DFT results

## CaSO3 (P2_1/c)
r2SCAN results
ΔE(VB1–VB2): 0.00 eV

## NaMg2InSe4 (I-42m)
r²SCAN+rVV10 results
ΔE(VB1–VB2): 0.00 eV